First-principles data

- Al3BeAs3I2 [C2221]: DD-RSH-CAM calculated DD-RSH-CAM band gap 2.86 eV